Computed values

With r2SCAN, we obtain for a (001) slab of La$_{3}$ZnSi$_{3}$ (space group No. 63) an adsorption energy of the undissociated CH$_{4}$ molecule with the r²SCAN meta-GGA of -0.18 eV.
With r2SCAN, we obtain for Zr$_{3}$Ni$_{2}$Pd$_{2}$Sb$_{4}$ (space group No. 6) a Zr 4d PDOS per atom integrated over occupied states of 3.1, an occupied Zr 4d band centre relative to E$_{F}$ of -2.60 eV, a Ni 3d PDOS per atom integrated over occupied states of 8.9, an occupied Ni 3d band centre relative to E$_{F}$ of -2.22 eV, a Pd 4d PDOS per atom integrated over occupied states of 9.3 and an occupied Pd 4d band centre relative to E$_{F}$ of -3.57 eV.
With r2SCAN shifted to the HSE06 gap, we obtain for PmCuMgSe$_{3}$ (space group No. 11) (remark: 4f levels left out) a theoretical absorption onset relative to the band gap of 0.54 eV, a direct absorption edge (α = 10 μm⁻¹) of 3.09 eV, an optical absorption coefficient for vertical transitions at a wavelength of 589 nm of 2.2 per μm and a limiting efficiency of a 0.5-micrometre-thick solar cell based on the direct absorption spectrum of 20.9 %.
With r2SCAN+rVV10, we obtain for brannerite-type MgV2O6 (space group C2/m) a Pugh's ratio B/G of 1.51, a v$_{l}$ of 5.11 km s⁻¹, a shear sound velocity of 3.03 km s⁻¹, a Debye velocity of 3.36 km s⁻¹, a T$_{D}$ of 433 K and an amorphous limit of the lattice thermal conductivity of 1.2 W m-1 K-1.
With r2SCAN+rVV10, we obtain for Hg$_{7}$InS$_{6}$Cl$_{5}$ (space group No. 2) a m$_{e}$* (13° from [111]) of 0.30 m_0, a m$_{e}$* (28° from [1$\bar{1}$0]) of 0.37 m_0 and a m$_{e}$* (11° from [11$\bar{1}$]) of 0.43 m_0.
Calculations on RhIr$_{2}$Zn$_{8}$ (space group No. 71) with r2SCAN yield a DOS at E$_{F}$ of 0.28 per eV per atom.
Calculations on Ca$_{2}$Pd$_{5}$Cu$_{5}$ (space group No. 47) with r2SCAN yield an imaginary part of the interband dielectric function at 0.5 eV of 32, an imaginary part of the interband dielectric function at 0.75 eV of 31, an imaginary part of the interband dielectric function at 1 eV of 30, an imaginary part of the interband dielectric function at 1.25 eV of 25, an imaginary part of the interband dielectric function at 1.5 eV of 21 and an imaginary part of the interband dielectric function at 2 eV of 14.
Calculations on ordered In$_{0.6}$Ga$_{0.4}$P$_{0.6}$As$_{0.4}$ (space group No. 44) (-1% biaxial strain in the (001) plane) with r2SCAN yield a lowest optical phonon frequency at Γ (imaginary shown as negative) of 50.84 cm^-1.
Calculations on SrMgPt$_{2}$Ga$_{2}$ (space group No. 164) with r2SCAN yield an unscreened intraband plasma energy of 5.98 eV, a lowest unscreened intraband plasma energy over electric-field directions of 2.87 eV, a position of the lowest plasmon resonance of 13.53 eV, a quasi-static Q$_{LSPR}$ (−ε$_{1}$/ε$_{2}$) at 633 nm of 0.24 and a solar absorptance α$_{s}$ (opaque) of 36 %.
Calculations on La$_{2}$MgGeO$_{6}$ (space group No. 14) with r2SCAN yield a density of 6.65 g cm⁻³, an E$_{compound}$ − E$_{competing}$ phases of -26 meV atom⁻¹ and an atomization energy per atom of 6.15 eV atom⁻¹.
With HSEsol, we obtain for CsCuZnTiS$_{4}$ (space group No. 3) a volume of 27.0 Å³ per atom.
Calculations on a (001) slab of TlAlI$_{4}$ (space group No. 14) (outermost layer I, subsurface I and TlAl) with r2SCAN+rVV10 yield an I surface-atom displacement along the outward normal, referenced to the slab center of -0.05 Å.
Calculations on LaRuSn$_{3}$ (space group No. 107) with r2SCAN yield a resistivity × MFP, worst axis of 29.4 ×10⁻¹⁶ Ω m².
With r2SCAN+rVV10, we obtain for C8H12CdCl2N6O6 (space group P-1) a N 2p PDOS per atom integrated over occupied states of 3.3, an occupied N 2p band center relative to the valence band maximum of -5.35 eV, a H 1s PDOS per atom integrated over occupied states of 0.5, an occupied H 1s band center relative to the valence band maximum of -6.44 eV, a Cl 3p PDOS per atom integrated over occupied states of 5.7 and an occupied Cl 3p band center relative to the valence band maximum of -1.45 eV.
With r2SCAN, we obtain for RhIr$_{2}$Cu (space group No. 12) a real part ε$_{1}$ of the complex permittivity for 633 nm light of -26 and an imaginary part of the dielectric constant at a wavelength of 633 nm of 32.
Calculations on HfNi$_{9}$Sn$_{2}$ (space group No. 123) with r2SCAN yield a DOS at E$_{F}$ of 0.34 per eV per atom.